Computed values

[r2SCAN with HSE06 band edges] Hf7ZrO16 [P1], interstitial O (remark: further charges may be stable): (1+/0) donor level above the valence band = 0.83 eV, (1+/0) donor level below the conduction band = 5.08 eV, (0/2-) transition level above the valence band = 2.18 eV, (0/2-) transition level below the conduction band = 3.73 eV
[r2SCAN+rVV10] silver metagermanate [Pnma, #62], nonmagnetic calculation: ρ_calc = 6.65 g/cm³, E_coh per atom = 4.13 eV per atom
[DFT-r2SCAN] MgVRh₂ [Fm-3m, #225]: volume per atom = 14 A^3/atom
[r2SCAN with HSE06 band edges] silver ditungstate [P-1, #2], hydrogen interstitial (Hᵢ), atomic chemical potentials pinned by the products of host decomposition: defect formation enthalpy with the Fermi energy at midgap = 0.78 eV